Within r2SCAN, a (0 0 1)-oriented LuFe2Si2 surface (I4/mmm, No. 139) (half a plane of Lu termination above Si) is found to have a moment within spheres of topmost atoms (Fe) of 2.47 μB.

RuPd3Al4 (P4/mmm, No. 123) was studied in r2SCAN, where its resistivity times mean free path along worst axis equals 17.4 ×10⁻¹⁶ Ω m².

Sn2VO5 (C2/c, No. 15) was studied in r²SCAN+U+rVV10, where its net magnetic moment equals 0.0 μB/atom.

The (001) surface of CaPtGe (P213) (9.6 Å film) was studied in r2SCAN, where its work function equals 3.8 eV.

Within r²SCAN + spin-orbit coupling, conduction electrons in Ag2InGaTe2Se2 (C2, No. 5) (remark: The undoped crystal's own electrons and holes change the coefficient by 10 μV/K or more up to 10¹⁸ per cm³ at 900 K, and the second set's often at heavier doping and lower temperature too. Those values hang on the gap, and on giving electrons and holes the same relaxation time. r2SCAN usually makes a gap too narrow. HSE06 gives these bands a gap of 0.99 eV) is found to have a highest power factor over relaxation time (300 K) of 1.0 ×10¹⁰ W/(m K² s), a highest power factor over relaxation time (600 K) of 2.9 ×10¹⁰ W/(m K² s) and a highest power factor over relaxation time (900 K) of 5.5 ×10¹⁰ W/(m K² s).

α′-Ag3In (Pm-3m, No. 221) was studied in r2SCAN, where its highest phonon energy equals 20 meV.

Ti5NbMo4Co2 (I4/mmm) was studied in r²SCAN+rVV10, where its volume equals 15 Å³/atom.

a (0 1 0)-oriented LaPdAs2 surface (Cmcm, No. 63) (As termination above La) was studied in r2SCAN, where its work function equals 4.8 eV.

Y2MgAu3Zn4 (P-4m2, No. 115) was studied in r2SCAN, where its reflectance (450 nm) equals 47 %, its reflectance (550 nm) equals 57 %, its reflectance (633 nm) equals 70 % and its reflectance (650 nm) equals 71 %.

Pd7Bi2 (P42/mnm) was studied in r2SCAN, where its volume equals 17 Å³/atom.

Within r²SCAN + spin-orbit coupling, holes in Ba(BF4)F (Pmn21) (remark: The holes are so heavy that they may hop rather than move in bands, which the calculation assumes) is found to have a Seebeck coefficient at 600 K (doping 1e+18 per cm³) of 865 μV/K, a Seebeck coefficient at 600 K (doping 1e+19 per cm³) of 667 μV/K, a Seebeck coefficient at 600 K (doping 1e+20 per cm³) of 468 μV/K and a Seebeck coefficient at 600 K (doping 1e+21 per cm³) of 267 μV/K.

Within r2SCAN, Y4As3S (I4/mmm, No. 139) is found to have a unscreened plasma energy of free electrons of 3.79 eV, a least unscreened plasma energy over polarisations of 3.65 eV, a lowest plasmon of 1.21 eV, a width of clear window above plasmon of 0.28 eV, a sunlight absorbed by an opaque piece of 63 % and a daylight through a 10 nm film of 51 %.